At the r2SCAN level, Ca2PdAu in #11 shows a principal EFG component V_zz at the Pd site of 3.92 ×10²¹ V/m², a palladium electric field gradient (EFG) asymmetry parameter of 0.80, a magnitude of C_Q(Pd) of 62.5 MHz and a highest ν_NQR(Pd) of 17.1 MHz.
At the PET-OMat-S (machine-learned potential) level, Sr2FeCuP2 in #187 (remark: not the ground state) shows a Voigt–Reuss–Hill shear modulus of 37.04 GPa, a polycrystalline Young's modulus (Hill) of 93.79 GPa, a second-order elastic constant C11 of 132.5 GPa, a second-order elastic constant C12 of 40.28 GPa, a second-order elastic constant C13 of 44.70 GPa and a second-order elastic constant C33 of 86.97 GPa.